KCuTe2 (space group P21/c) | DFT-HSE06 | computed VBM–CBM gap 1.4 eV
La₂NiO₄ (space group Cmce) | r²SCAN+U | stiffness coefficient c11 222 GPa | stiffness coefficient c12 102 GPa | stiffness coefficient c13 98.8 GPa | stiffness coefficient c22 267 GPa | stiffness coefficient c23 107 GPa | stiffness coefficient c33 179 GPa